We ran HSE06 hybrid DFT on Y<sub>3</sub>LaSrGe<sub>3</sub>O<sub>13</sub> (P6<sub>3</sub>, hexagonal) (temperature: 300) and found that its lattice part of the thermal conductivity parallel to c at 300 K (Boltzmann transport theory, HSE06 hybrid DFT) is 1.50 W/m-K.
We ran HSE06 hybrid DFT on ordered Hf<sub>0.5</sub>Zr<sub>0.5</sub>O<sub>2</sub> (I-4m2, tetragonal) (temperature: 300, grain: 20) and found that its lattice part of the thermal conductivity parallel to c at 300 K (Boltzmann transport theory, HSE06 hybrid DFT) is 8.22 W/m-K.